First-principles data

Within DFT-LDA, Al₅P₃As₂ (I4̄m2, #119) is found to have a volume of the conventional unit cell of 421.1 Å³ and a number of formula units Z of 2. ordered GaAs₀.₈Sb₀.₂ (Cm, #8) was studied in MACE-MPA-0 (machine-learned potential), where its volume of the conventional unit cell equals 495.9 Å³ and its number of atoms in the cell equals 20. Within r2SCANh, LiBeAs (F-43m) is found to have a volume of the conventional unit cell (Z = 4) of 171.1 Å³ and a volume per atom of 14.26 Å³. ordered GaTe₀.₅Se₀.₅ (P3̄m1, #164) was studied in PBEsol+D3, where its conventional cell volume equals 210.8 Å³ and its number of atoms in the cell equals 8. covellite copper monosulfide was studied in DFT-LDA, where its cell volume (Z = 6) equals 189.5 Å³. Si6Ge5Sn (P3m1) was studied in DFT (PBEsol), where its unit cell volume (Z = 1) equals 266.4 Å³. CdSrAsH (R3̄m, #166) was studied in r2SCANh, where its cell volume V (hexagonal axes, 24 atoms) equals 545.0 Å³. rock-salt hafnium monocarbide (Fm3̄m, #225) was studied in r2SCAN meta-GGA, where its unit cell volume equals 99.51 Å³ and its number of atoms in the cell equals 8. ordered Sb₂Se₁.₅Te₁.₅ (P1̄, #2) was studied in PET-OMAD-S (machine-learned potential), where its cell volume (10 atoms) equals 288.9 Å³. Within PET-OMat-S (machine-learned potential), Ga₅Co₆Fe (Cmmm, #65) is found to have a unit-cell volume (Z = 2) of 285.2 Å³ and a volume per atom of 11.88 Å³. Within RPBE, HfZrCN (P3m1) is found to have a cell volume (4 atoms) of 50.67 Å³. B2 AuMg was studied in DFT (PBE), where its unit cell volume equals 36.17 Å³ and its number of formula units Z equals 1. Within rVV10, NbTaCSe₂ (P3m1, #156) is found to have a volume of the unit cell of 89.13 Å³ and a number of atoms in the cell of 5. Within HSE06 hybrid DFT, CsSbF4 (C2) is found to have a unit cell volume (Z = 2) of 274.2 Å³. Within DFT (PBEsol), Co₃MgO₄ (P3m1, #156) is found to have a cell volume V (8 atoms) of 89.87 Å³. Within r2SCAN meta-GGA, Al₃Pd₂Y₅ (Cmcm, #63) is found to have a unit-cell volume (Z = 4) of 966.8 Å³.